Computed values

r2SCAN meta-GGA predicts that NaIrPbH6 [F-43m, No. 216] has a nearest neighbours (Ir–H) of 1.67 Å, a nearest neighbours (Na–H) of 2.63 Å and a nearest neighbours (Pb–H) of 2.63 Å. r2SCAN meta-GGA gives La3AtO7 [Cmcm, No. 63] a nearest neighbours (At–O) of 2.15 Å and a nearest neighbours (La–O) of 2.36 Å. r2SCAN meta-GGA predicts that GdBCO (Gd-123) has a nearest neighbours (Cu–O) of 1.85 Å, a nearest neighbours (Gd–O) of 2.41 Å and a nearest neighbours (Ba–O) of 2.74 Å. r2SCAN meta-GGA predicts that La8CoAg2 [C2/m] has a nearest neighbours (La–Co) of 2.69 Å and a nearest neighbours (La–Ag) of 3.09 Å. r2SCAN meta-GGA predicts that Ba2Pd4CuSb3 [P-4m2, No. 115] has a nearest neighbours (Pd–Cu) of 2.65 Å, a nearest neighbours (Pd–Sb) of 2.65 Å and a nearest neighbours (Ba–Cu) of 3.50 Å. r2SCAN meta-GGA predicts that CrFe [P4/nmm, No. 129] has a nearest neighbours (Cr–Cr) of 2.48 Å and a nearest neighbours (Fe–Fe) of 2.50 Å. r2SCAN meta-GGA gives K2Pu3O8(SeO3)2 [P-1] a nearest neighbours (Se–O) of 1.70 Å, a nearest neighbours (Pu–O) of 1.77 Å and a nearest neighbours (K–O) of 2.76 Å. r2SCAN meta-GGA predicts that Mg8Rh [I4/mmm, No. 139] has a nearest neighbours (Mg–Rh) of 2.77 Å and a nearest neighbours (Mg–Mg) of 2.96 Å. r2SCAN+rVV10 gives C10H14B2Cl4CuN2O4 [P-1] a nearest neighbours (Cu–Cl) of 2.24 Å. r2SCAN meta-GGA predicts that Sr2MnPt3Sn4 [P-4m2] has a nearest neighbours (Pt–Sn) of 2.68 Å, a nearest neighbours (Mn–Sn) of 2.73 Å and a nearest neighbours (Sr–Sn) of 3.49 Å. r2SCAN+U gives NaIn2UBr6 [R3, No. 146] a nearest neighbours (U–Br) of 2.91 Å, a nearest neighbours (Na–Br) of 2.93 Å and a nearest neighbours (In–Br) of 3.29 Å. r2SCAN meta-GGA gives FrGaGe [P-6m2, No. 187] a nearest neighbours (Ga–Ge) of 2.47 Å and a nearest neighbours (Fr–Ga) of 4.02 Å. r2SCAN+rVV10 predicts that chlorothiodithiazyl chloride (N2S3Cl2) [P21, No. 4] has a nearest neighbours (N–S) of 1.55 Å and a nearest neighbours (S–Cl) of 2.26 Å. r2SCAN meta-GGA gives La4ON3 [Cmmm, No. 65] a nearest neighbours (La–N) of 2.61 Å and a nearest neighbours (La–O) of 2.64 Å. r2SCAN meta-GGA gives Nb5Se2S2 [C2/m, No. 12] a nearest neighbours (Nb–S) of 2.48 Å and a nearest neighbours (Nb–Se) of 2.63 Å. r2SCAN meta-GGA predicts that Y3Pt4Ge13 [R3c, No. 161] has a nearest neighbours (Ge–Ge) of 2.51 Å, a nearest neighbours (Pt–Ge) of 2.53 Å and a nearest neighbours (Y–Ge) of 3.02 Å. r2SCAN+rVV10 gives CmI3 [R-3, No. 148] a nearest neighbours (Cm–I) of 3.08 Å. r2SCAN+rVV10 gives Cs4AtCl3 [Cmmm, No. 65] a nearest neighbours (Cs–Cl) of 3.41 Å and a nearest neighbours (Cs–At) of 3.75 Å. r2SCAN+U predicts that LiMnV(PO4)2F2 [P1, No. 1] has a nearest neighbours (P–O) of 1.52 Å, a nearest neighbours (V–O) of 1.80 Å, a nearest neighbours (V–F) of 1.84 Å, a nearest neighbours (Li–F) of 1.86 Å and a nearest neighbours (Mn–O) of 1.90 Å. r2SCAN meta-GGA gives La2HfN2Se2 [I4/mmm, No. 139] a nearest neighbours (Hf–N) of 2.14 Å, a nearest neighbours (Hf–Se) of 2.73 Å and a nearest neighbours (La–N) of 2.76 Å. r2SCAN meta-GGA gives Ir3Sn2Ge2 [C2/m, No. 12] a nearest neighbours (Ir–Ge) of 2.45 Å and a nearest neighbours (Ir–Sn) of 2.68 Å. r2SCAN meta-GGA gives Mg2Co2Ge [P4/mbm, No. 127] a nearest neighbours (Co–Co) of 2.23 Å, a nearest neighbours (Co–Ge) of 2.32 Å and a nearest neighbours (Mg–Co) of 2.70 Å. r2SCAN+U+rVV10 gives Cs3RbV2Br9 [C2/m, No. 12] a nearest neighbours (V–Br) of 2.52 Å, a nearest neighbours (Rb–Br) of 3.19 Å and a nearest neighbours (Cs–Br) of 3.77 Å. r2SCAN+rVV10 predicts that C16H15ClN2O6 [P-1] has a nearest neighbours (H–N) of 1.01 Å, a nearest neighbours (H–O) of 1.04 Å, a nearest neighbours (C–H) of 1.08 Å, a nearest neighbours (C–O) of 1.22 Å, a nearest neighbours (O–N) of 1.22 Å and a nearest neighbours (C–C) of 1.38 Å.